CuRh2Ti [P4/mmm, #123]
functional: DFT-LDA
conventional cell volume (4 atoms): 51.69 Å³
volume per atom: 12.92 Å³